At the r²SCAN level, Pt6InGe [P4/mmm] shows a L* (CIELAB colour) of 83, a CIELAB a* (+ red, − green) of -2, a b* (CIELAB color) of -1 and a C*$_{ab}$ of 3.
According to r2SCAN+rVV10, cerium tin bromide (CeSnBr$_{6}$) [C2/m] has a volume per atom of 35 Å³/atom.